Crystal & Symmetry & Theory & Energy of mixing from KF and RbF in the Fm-3m structure [meV/atom] \\
\hline
ordered Rb$_{0.75}$K$_{0.25}$F & Pm$\bar{3}$m & rSCAN & 11.39 \\